compound & space group & method & remark & result \\
\hline
Au2Sr3Te2 & R-3m & r2SCAN & - & volume of the conventional unit cell (hexagonal axes, Z = 3) 685.0 Å³ \\
Au2RhTa & I-4m2 & r2SCAN & - & cell volume V (Z = 2) 129.0 Å³ \\
ScOF & R-3m & r²SCAN+rVV10 & - & conventional cell volume (hexagonal axes) 193.0 Å³; number of formula units Z 6 \\
FeNa2CsF6 & C2/m & r²SCAN+U & - & unit-cell volume (20 atoms) 381.2 Å³; volume per atom 19.06 Å³ \\
Sc5N4H & I4/m & r2SCAN & - & conventional cell volume (20 atoms) 230.0 Å³ \\
TlRb2KCl6 & R-3 & r2SCAN & - & unit cell volume (hexagonal axes, Z = 3) 984.2 Å³ \\
Ag6SeO6 & R-3 & HSE06 & doubtful: it relaxed to a cell whose proportions differ from the given one's by over 8% & volume of the conventional unit cell (hexagonal axes, Z = 3) 551.5 Å³ \\
MoLiCl6 & R-3 & PET-OMat-S (machine-learned potential) & - & volume of the unit cell (hexagonal axes) 585.2 Å³; number of formula units Z 3 \\
Cu3Co & Pmmm & SevenNet-0 (machine-learned potential) & - & unit cell volume (4 atoms) 46.66 Å³ \\
Ir2Ni & P4/mmm & r2SCAN & - & unit cell volume (Z = 6) 235.6 Å³ \\
TiMnS2Br2 & Pmm2 & LDA & - & volume of the conventional unit cell 121.7 Å³; number of atoms in the cell 6 \\
MnTiO4 & I-4m2 & SevenNet-l3i5 (machine-learned potential) & - & volume of the conventional unit cell 136.3 Å³; number of atoms in the cell 12 \\
Sr2TeSe & R-3m & r2SCAN & - & volume of the conventional unit cell (hexagonal axes) 409.9 Å³; number of atoms in the cell 12; volume per atom 34.16 Å³ \\
D022 Pd3Nb & I4/mmm & PBEsol & - & unit cell volume 119.6 Å³; number of formula units Z 2 \\
Al3In2Sc2N7 & R3m & r2SCAN & - & volume of the conventional unit cell (hexagonal axes) 436.8 Å³; number of formula units Z 3; volume per atom 10.40 Å³ \\
Ga2Sc3In2N7 & I4mm & r2SCAN & - & unit cell volume 317.9 Å³; number of formula units Z 2 \\